DFT-r2SCAN predicts that Y6Rh2Ge (Immm) has a volume-normalized absorption cross section of a small nanosphere in water (400–700 nm) of 16 μm²/μm³ and a volume-normalized absorption cross section of a small nanosphere in water (700–1350 nm) of 5.6 μm²/μm³. DFT-r2SCAN gives TiHf2N (Immm, no. 71) an imaginary dielectric function ε2 (interband only) at 3 eV of 13 and an imaginary dielectric function ε2 (interband only) at 5 eV of 6.5. HSEsol predicts that ZnNa2Br4 (Cmmm, no. 65) has a theoretical minimum vertical band gap of 4.399 eV. DFT-r2SCAN gives Mg5IrPd4 (P4/mmm) a real permittivity ε′ at 633 nm of -10 and an ε″(633 nm) of 11. r²SCAN+rVV10 shifted to the HSE06 gap predicts that Au6Rb4S5 (P-62c, no. 190) has a long-wavelength refractive index of 2.28, a high-frequency dielectric constant of 5.18, an index of refraction at 589 nm of 2.42, a long-wavelength birefringence of 0.111, a birefringence Δn at 589 nm of 0.157 and a direct-transition absorption onset at α = 1 × 10⁴ cm⁻¹ of 3.02 eV. DFT-HSE06 gives GaCsBr3 (P21/c, no. 14) a theoretical direct band gap of 4.31 eV and a theoretical band gap in the presence of spin-orbit coupling of 4.26 eV. DFT-r2SCAN predicts that VSi2 (Fddd, no. 70) has an electric field gradient Vzz at V of -3.12 ×10²¹ V/m², a quadrupole asymmetry parameter for vanadium of 0.49, an absolute value of the nuclear quadrupole coupling constant of vanadium of 3.92 MHz, a frequency of the uppermost V NQR line of 0.819 MHz, an electric field gradient Vzz at Si of -2.38 ×10²¹ V/m² and a quadrupole asymmetry parameter for silicon of 0.19. r²SCAN+U shifted to the HSE06 gap predicts that VNbPaO6 (P-31c, no. 163) has an index of refraction at 589 nm for light polarized perpendicular to the c-axis of 3.12 and a nc(589 nm) of 3.20. DFT-r2SCAN predicts that CaGe2O5 (Pbam) (at 600 K) has a percentage ratio of third-order to harmonic forces under classical thermal sampling of 18, a 100 × τ_4ph⁻¹/τ_total⁻¹ for heat-carrying modes of 6 and a percentage contribution of tunneling to thermal conductivity of 17. r²SCAN+U predicts that BaTm2NiO5 (Pnma) has an average Bader volume of Ba of 22.0 Å3, an average Bader volume of Tm of 11.8 Å3, an average Bader volume of Ni of 9.4 Å3 and an average Bader volume of O of 12.6 Å3. DFT-r2SCAN predicts that the (101) surface plane of double perovskite ReMgSr2O6 (Mg-terminated, with O beneath) has a work function φ of 2.47 eV. r²SCAN+rVV10 gives C32H32N2O2 (P-1) an electron occupation of the 2p subshell per carbon atom of 2.8, a carbon 2p band centre (filled states only, valence band top at zero) of -5.43 eV, an electron occupation of the 1s subshell per hydrogen atom of 0.7, a hydrogen 1s band centre (filled states only, valence band top at zero) of -5.91 eV, an electron occupation of the 2p subshell per oxygen atom of 4.2 and an oxygen 2p band centre (filled states only, valence band top at zero) of -5.32 eV. DFT (LDA) predicts that MoCo3 (Pm-3m) has an electronic DOS in a window of about ±0.4 eV centered on the Fermi energy of 0.988 states/eV per atom, a spin polarization ratio near the Fermi energy of -4.16 % and a maximum spin magnetic moment on a single atom of 0.265 μB. DFT-r2SCAN gives Ga3PtSr2 (Fmmm, no. 69) a wavelength of the reflectance dip of 390 nm and a reflectivity at the bottom of the spectral dip of 26 %. HSEsol predicts that Zr2CrMnCo2 (Cmcm) (+3% biaxial strain in the (100) plane) has an electronic DOS in a window of about ±0.4 eV centered on the Fermi energy of 0.372 states/eV per atom, a spin polarization ratio near the Fermi energy of 12.49 % and a maximum spin magnetic moment on a single atom of 3.406 μB. r²SCAN with HSE06 band edges predicts that a missing oxygen atom in monteponite (CdO) (at the defect's most favorable μ limit) (remark: further charges may be stable; Its formation energy is below zero at every Fermi level, so either the crystal takes up this defect in bulk, or a competing phase that would limit it isn't listed) has a formation energy with the Fermi level at midgap of -1.54 eV. r²SCAN+U shifted to the HSE06 gap predicts that Ni2Tl2NaF7 (I4/mmm, no. 139) has an index of refraction at 589 nm for light polarized perpendicular to the c-axis of 1.80 and a nc(589 nm) of 1.78. DFT-r2SCAN predicts that the (0001) surface of BiInO2 (P63/mmc) (ending in O over In and, on the other side, ending in Bi over O) has an average surface energy of 0.97 J/m² and a tensile surface stress averaged over both faces and all in-plane directions of 0.0 N/m. MACE-MPA-0 (machine-learned potential) gives HgCdMg3SeTe4 (Cm, no. 8) a bulk modulus of 34 GPa. DFT-r2SCAN gives Zr2CoSrN4 (Cmcm, no. 63) a ratio of bulk to shear moduli (K/G) of 1.67, a longitudinal speed of sound of 7.07 km/s, a sound velocity vT (shear mode) of 4.08 km/s, a Debye sound velocity vD of 4.53 km/s, a ΘD of 574 K and a minimum phonon thermal conductivity of 1.5 W/m-K. DFT-r2SCAN predicts that Pd5Sc2Ge (Pbam, no. 55) has a DOS at the Fermi level of 0.58 per eV per atom. DFT-r2SCAN predicts that Al2CaO4 (P21/c, no. 14) has an elastic shear modulus of 49 GPa and a Young's modulus of 124 GPa. r²SCAN+rVV10 predicts that spinel ZnAl2S4(110) with a cubic RuAl(110) overlayer (remark: this method failed a lab check: work of separation) has a work of separation per unit area of 1.59 J/m². r²SCAN+rVV10 gives Y6GeBi2Te3 (C2/m) a heat of formation of -1.40 eV/atom. HSE06 + SOC gives the interface of SiGe (50% Ge) with Si0.5Ge0.375Sn0.125 on Si0.5Ge0.5(001) a valence-band edge of Si0.5Ge0.5 above that of Si0.5Ge0.375Sn0.125 of -0.258 eV, a theoretical Eg(Si0.5Ge0.5) of 0.968 eV and a theoretical Eg(Si0.5Ge0.375Sn0.125) of 0.690 eV. DFT-r2SCAN gives the (21-30) surface plane of Ir3NiCo2 (P-62m, no. 189) a specific surface energy of 2.62 J/m². DFT-r2SCAN gives CuCoSb2 (P-3m1, no. 164) an elastic constant C11 of 162 GPa, an elastic constant C12 of 79.2 GPa, an elastic constant C13 of 73.9 GPa, an elastic constant C33 of 170 GPa, an elastic constant C44 of 47.0 GPa and an elastic constant C14 of 7.9 GPa. r²SCAN+U gives VMnBaF7 (C2/c, no. 15) a mean atomic volume of 13.3 Å³ per atom. r²SCAN+rVV10 predicts that Pd5Os (Cmmm, no. 65) has an electronic DOS in a window of about ±0.2 eV centered on the Fermi energy of 1.114 states/eV per atom. DFT-r2SCAN gives BiYLi2S4 (P2/m, no. 10) an electric field gradient Vzz at Y of -0.71 ×10²¹ V/m², a quadrupole asymmetry parameter for yttrium of 0.33, an electric field gradient Vzz at Bi of -2.58 ×10²¹ V/m², a quadrupole asymmetry parameter for bismuth of 0.92, an absolute value of the nuclear quadrupole coupling constant of bismuth of 26.3 MHz and a frequency of the uppermost Bi NQR line of 4.07 MHz. r²SCAN+rVV10 gives P63/mmc Co(0001) on P63/mmc Al5C3N(0001) a smallest cross-interface atomic separation of 2.24 angstrom and an interface dipole Δ of 1.79 eV. DFT-HSE06 predicts that ThTm3Rb3Te8 (R-3m, no. 166) (remark: 4f levels left out) has a theoretical band gap Eg of 1.91 eV.